* ZrP2S7 (space group Fddd), temp. 600 K: r2SCAN+rVV10 lattice thermal conductivity (a) 0.81 W/(m K), lattice thermal conductivity (b) 1.1 W/(m K), lattice thermal conductivity (c) 1.5 W/(m K)
* SrCaMgSbP (space group Cmc21), at 600 K: r2SCAN+rVV10 lattice thermal conductivity 1.6 W/(m K), isotopically pure lattice thermal conductivity 1.6 W/(m K), lattice thermal conductivity in 100 nm grains 1.2 W/(m K), lattice thermal diffusivity 1.1 mm²/s, isochoric heat capacity 1.44 MJ/(m³ K), heat capacity weighted anharmonic linewidth percent of frequency 3.0
* Nb3TaLi4O12 (space group R3), temp. 300 K: r²SCAN lattice thermal conductivity 3.7 W/(m K), isotopically pure lattice thermal conductivity 3.7 W/(m K), lattice thermal conductivity in 100 nm grains 3.0 W/(m K), lattice thermal diffusivity 1.2 mm²/s, isochoric heat capacity 2.97 MJ/(m³ K), heat capacity weighted anharmonic linewidth percent of frequency 2.9
* RuMnBi2O8 (space group Cmmm), temp. 300 K: r2SCAN+U (remark: metallic, and in good metals electrons carry most of the heat; the lattice part leaves out scattering by electrons, so may be too high) lattice thermal conductivity (a) 9.3 W/(m K), lattice thermal conductivity (b) 6.4 W/(m K), lattice thermal conductivity (c) 8.8 W/(m K)
* Hf5Ge3 (space group P63/mcm), at 600 K: r²SCAN (remark: metallic, and in good metals electrons carry most of the heat; by r2SCAN, their part is 20 W/(m K) at 300 K; the lattice part leaves out scattering by electrons, so may be too high) lattice thermal conductivity 4.2 W/(m K), isotopically pure lattice thermal conductivity 4.3 W/(m K), lattice thermal conductivity in 100 nm grains 3.0 W/(m K), lattice thermal diffusivity 1.9 mm²/s, isochoric heat capacity 2.16 MJ/(m³ K), heat capacity weighted anharmonic linewidth percent of frequency 1.4
* D022 TaNi3 (space group I4/mmm), at 600 K: r²SCAN (remark: metallic, and in good metals electrons carry most of the heat; by r2SCAN, their part is 76 W/(m K) at 300 K; the lattice part leaves out scattering by electrons, so may be too high) lattice thermal conductivity (a) 7.4 W/(m K), lattice thermal conductivity (b) 7.4 W/(m K), lattice thermal conductivity (c) 6.3 W/(m K)
* KBPO4F (space group Cc), temp. 600 K: r²SCAN lattice thermal conductivity 1.8 W/(m K), isotopically pure lattice thermal conductivity 1.9 W/(m K), lattice thermal conductivity in 100 nm grains 1.8 W/(m K), lattice thermal diffusivity 0.68 mm²/s, isochoric heat capacity 2.71 MJ/(m³ K), heat capacity weighted anharmonic linewidth percent of frequency 5.7
* xenotime thulium phosphate, temp. 600 K: r²SCAN lattice thermal conductivity (a) 7.0 W/(m K), lattice thermal conductivity (b) 7.0 W/(m K), lattice thermal conductivity (c) 9.3 W/(m K)